SnCuNaGeTe3 [P6_3mc] by HSEsol -> formation energy -0.34 eV per atom
Pd3Y4Ge [Pmm2] by r²SCAN (remark: metallic, and in good metals electrons carry most of the heat) -> bulk over shear modulus 3.25, longitudinal sound speed 4.25 km/s, transverse sound speed 1.98 km/s, mean sound speed 2.23 km/s, Debye temperature 235 K, minimum lattice thermal conductivity 0.57 W/(m K)